DFT results

Q: What does rev-vdW-DF2 give for TiSn3S4Te4 in C2, monoclinic?
A: The density of states within about 0.4 eV of the Fermi level is 0.420 states/eV per atom.

Task: estimate the HSE06 result for neutral Va_Te (site 2 of 2) in La4AsTe3 in R-3m, rhombohedral (32-atom cell).
Answer: density of states within about 0.4 eV of the Fermi level 0.461 states/eV per atom

Q: What does mBEEF give for ScTiHf2Pd12 in I4/mmm, tetragonal?
A: The density of states within about 0.4 eV of the Fermi level is 0.178 states/eV per atom and the energy of mixing from ScHfPd6 and TiHfPd6 in the P4/mmm structure is -11.79 meV/atom.

Task: estimate the PBEsol result for Ti_Hf in Hf2Cr3Ir in P63/mmc, hexagonal (25% Ti).
Answer: density of states within about 0.4 eV of the Fermi level 0.954 states/eV per atom